Computed values

## Tb<sub>3</sub>GaTe<sub>2</sub> (space group Immm)
DFT (r2SCAN) results
cell volume V (Z = 2): 341.4 Å³
volume per atom: 28.45 Å³

## SnMoO<sub>4</sub>(TeO<sub>3</sub>) (space group P1)
DFT (r2SCAN) results
cell volume V: 178.5 Å³
number of formula units Z: 1

## zinc-blende CuO
DFT (r2SCAN) results
cell volume V: 88.93 Å³
number of formula units Z: 4

## Ta<sub>3</sub>Zn<sub>2</sub>N (space group P4<sub>1</sub>32)
DFT-PBEsol results
cell volume V: 330.8 Å³
number of atoms in the cell: 24

## BaBiO2Cl (space group Cmcm)
MACE-MPA-0 (machine-learned potential) results
cell volume V: 470.9 Å³
number of formula units Z: 4

## Pb<sub>3</sub>Sn<sub>2</sub>SeTe<sub>4</sub> (space group Imm2)
DFT (r2SCAN) results
cell volume V: 660.5 Å³
number of formula units Z: 2

## Rb<sub>2</sub>ZnAlAs<sub>2</sub>Br (space group Cmme)
DFT (r2SCAN) results
cell volume V: 777.3 Å³
number of formula units Z: 4
volume per atom: 27.76 Å³

## TiMoSi<sub>2</sub>C<sub>4</sub> (space group P3m1)
DFT-PBEsol results
cell volume V (16 atoms): 184.5 Å³
volume per atom: 11.53 Å³

## ordered La<sub>2</sub>PtPdAs<sub>1.5</sub>P<sub>0.5</sub> (space group C2)
DFT-PBEsol results
cell volume V (48 atoms): 1029 Å³

## Ba<sub>2</sub>CaMgCd<sub>2</sub>Bi<sub>2</sub>As<sub>2</sub> (space group Cm)
hybrid DFT (HSE06) results
cell volume V: 613.0 Å³
number of formula units Z: 2

## cubic perovskite TlMnCl3 (space group Pm-3m)
r2SCAN+U+rVV10 results
cell volume V: 124.2 Å³
number of atoms in the cell: 5

## Sn2GeSe3 (space group C2/c)
DFT-PBEsol results
cell volume V (Z = 4): 591.4 Å³